Computed values

At the r2SCAN level, cubic SnSb [F-43m, no. 216] shows a unit cell volume of 319.1 Å³ and a number of formula units Z of 4. According to PBEsol, hexagonal Pt2Mg3 [P63/mmc, no. 194] has a unit cell volume of 196.7 Å³, a number of atoms in the cell of 10 and a volume per atom of 19.67 Å³. At the r2SCAN+rVV10 level, KY2PaO6 [P-3m1] shows a unit cell volume of 144.5 Å³ and a number of atoms in the cell of 10. At the r2SCAN level, orthorhombic LaYSe3 [Fdd2, no. 43] shows a unit cell volume (Z = 16) of 2572 Å³. At the MACE-MPA-0+D3(BJ) (machine-learned potential) level, orthorhombic Ba2ZrTiO6 [Pmm2, no. 25] shows a unit cell volume of 142.1 Å³ and a number of formula units Z of 1. At the PBEsol level, monoclinic Y4Au4Si3Ge [Cm, no. 8] shows a unit cell volume of 476.8 Å³, a number of atoms in the cell of 24 and a volume per atom of 19.87 Å³. According to PBEsol, monoclinic Ce2AuP2O [C2/m, no. 12] has a unit cell volume of 453.7 Å³ and a number of atoms in the cell of 24. At the optPBE-vdW level, Ti3SiC [Cmcm] shows a unit cell volume (Z = 4) of 274.9 Å³.